Within G₀W₀@r²SCAN, LiCaP in Pnma is found to have a calculated minimum direct band gap (G0W0+SOC) of 2.58 eV and a smallest vertical gap minus band gap by single-shot GW including spin-orbit effects of 0.00 eV. Within G₀W₀@r²SCAN (with r²SCAN's spin-orbit coupling added), SrZrN$_{2}$ in R-3m, no. 166 is found to have a calculated minimum direct band gap (G0W0+SOC) of 1.66 eV and a smallest vertical gap minus band gap by single-shot GW including spin-orbit effects of 0.53 eV.